Compound  Symmetry  Theory  E_onset (direct absorption, α = 1/μm) [eV]  Computed offset of the absorption onset above the band gap [eV]  E_onset (direct absorption, α = 10/μm) [eV]  Absorption coefficient at 589 nm from direct transitions [per μm]  Maximum theoretical PV efficiency for a 0.5-micrometer-thick absorber (direct absorption only) [%]
monoclinic YAtBr2  C2/m, #12  r²SCAN shifted to the HSE06 gap+SOC  3.46  0.32  3.69  0.00  1.2
triclinic C16H20N2O6  P-1, #2  r²SCAN+rVV10 shifted to the HSE06 gap  4.42  0.02  4.42  0.00  0.0